Calculated properties

r2SCAN meta-GGA gives fluorcaphite (SrCa4(PO4)3F) (temp. 600 K) a cubic-to-harmonic force ratio in percent at classical thermal displacements of 19, a percentage share of four-phonon interactions in the scattering of heat-conducting phonons of 34 and an off-diagonal contribution to lattice thermal conductivity in percent of 72.
r2SCAN meta-GGA gives CaAs2O6 [P-31m] (temp. 300 K) a cubic-to-harmonic force ratio in percent at classical thermal displacements of 11, a percentage share of four-phonon interactions in the scattering of heat-conducting phonons of 4 and an off-diagonal contribution to lattice thermal conductivity in percent of 2.